First-principles data

Formula, Space group, Case, Functional, Surface ionisation energy [eV]
(110)-oriented Zr2Ni2GaSb surface, I-42d, slab thickness = 4.2 Å, DFT-LDA, 4.03
(0001)-oriented ScAl2F9 surface, P-3m1, "top layer a half-occupied layer of F, then Al, from the bulk band edges", HSE06 hybrid DFT, 12.85
(10-2)-oriented CoAlGeO5 surface, P-1, NM calculation, r2SCAN meta-GGA, 6.22
CaV2O6, C2/m, "(111) surface, ending in O over O and O, from the bulk band edges", r2SCAN meta-GGA, 7.97